Calculated properties

Crystal & Symmetry & Method & Conventional cell volume (Z = 4) [Å³] \\
\hline
Cs$_{2}$NaTlF$_{6}$ & Fm$\bar{3}$m & DFT (r2SCAN) & 726.8 \\